Computed values

tetragonal Mn2Ni4Al2H [P4mm, No. 99] by r²SCAN => conventional cell volume 98.01 Å³, number of formula units Z 1, volume per atom 10.89 Å³
tetragonal KNb2O5 [I-4m2, No. 119] by GGA-PBEsol => conventional cell volume (32 atoms) 394.2 Å³
hexagonal Pd2CuZn6 [P6/mmm, No. 191] by r²SCAN => conventional cell volume 123.4 Å³, number of atoms in the cell 9, volume per atom 13.71 Å³
rhombohedral Sr3NiPtO6 [R-3c, No. 167] by GGA-PBEsol => conventional cell volume (hexagonal axes, 66 atoms) 872.4 Å³
rhombohedral RbYIn2Br6 [R3, No. 146] by SevenNet-0 (machine-learned potential) => conventional cell volume (hexagonal axes, Z = 3) 1244 Å³
monoclinic Ba5SrS4O2 [C2/m, No. 12] by GGA-PBEsol => conventional cell volume 653.2 Å³, number of formula units Z 2
Y2RuRh [Fm-3m] by r²SCAN => conventional cell volume 314.9 Å³, number of formula units Z 4
monoclinic Ac4Ga2PN5 [C2/c, No. 15] by r2SCAN+rVV10 => conventional cell volume (48 atoms) 907.7 Å³, volume per atom 18.91 Å³